1. MgSiO₃ in #155: MACE-MPA-0 (machine-learned potential) unit cell volume (hexagonal axes) 267.8 Å³, number of atoms in the cell 30
2. ilmenite-type ZnGeO₃: HSE06 hybrid DFT conventional cell volume (hexagonal axes) 296.4 Å³, number of formula units Z 6
3. MoGe3P5 in P21/m: r2SCAN+rVV10 cell volume (Z = 4) 717.8 Å³
4. AgSb in #11: PET-OMat-S (machine-learned potential) (remark: doubtful) unit-cell volume 92.62 Å³, number of formula units Z 2, volume per atom 23.15 Å³
5. OsReAsS₃ in #4: r2SCAN+rVV10 cell volume V (Z = 2) 192.7 Å³
6. La₂AlSi₂ in #71: OFR2 volume of the conventional unit cell (Z = 2) 230.8 Å³, volume per atom 23.08 Å³
7. rutile FeF₂: DFT (PBE) unit-cell volume (6 atoms) 74.78 Å³
8. Sc₂TeSe in #187: DFT (PBEsol) unit-cell volume 88.53 Å³, number of formula units Z 1
9. MgMn₃Zn₄O₈ in #8: PBE+U unit-cell volume (Z = 2) 415.0 Å³
10. NbPt₂Pd₆ in #12: r2SCAN+SOC unit-cell volume 272.8 Å³, number of formula units Z 2, volume per atom 15.15 Å³
11. K₂Mn₃S₄ in #21: r2SCAN meta-GGA unit cell volume 418.3 Å³, number of formula units Z 2, volume per atom 23.24 Å³
12. In₇NSb₆ in #160: r2SCAN meta-GGA volume of the unit cell (hexagonal axes) 1360 Å³, number of formula units Z 3, volume per atom 32.38 Å³
13. Co₂N in #162: MACE-MPA-0 (machine-learned potential) volume of the unit cell 80.62 Å³, number of formula units Z 3
14. SnTe₂ in #205: AM05 unit cell volume (Z = 4) 424.5 Å³
15. Mg₂Cd₂HgTe₅ in #5: r2SCAN+D3(BJ)-ATM unit-cell volume 683.7 Å³, number of formula units Z 2, volume per atom 34.18 Å³
16. CsZnCdBO₃Cl₂ in #146: DFT (PBEsol) conventional cell volume (hexagonal axes, 27 atoms) 658.2 Å³, volume per atom 24.38 Å³
17. Hf2B in R3m: optB88-vdW unit-cell volume (hexagonal axes, 18 atoms) 291.8 Å³
18. Na₂POF₅ in #44: DFT (PBEsol) (remark: doubtful) unit-cell volume 266.8 Å³, number of atoms in the cell 18
19. rock-salt ZrC: DFT (PBEsol) cell volume V (Z = 4) 101.8 Å³
20. γ-Mg₂SiO₄: PBE+D3(BJ) cell volume (56 atoms) 533.5 Å³
21. KMo2F7 in C2: r2SCAN meta-GGA volume of the unit cell (20 atoms) 308.0 Å³
22. Sc₂O₃ in #60: r2SCAN meta-GGA conventional cell volume (20 atoms) 225.8 Å³, volume per atom 11.29 Å³
23. HfSe₂ in #70: r2SCAN meta-GGA volume of the conventional unit cell (Z = 24) 1881 Å³
24. TlCdAsBr₆ in #149: r2SCAN+rVV10 cell volume 297.5 Å³, number of formula units Z 1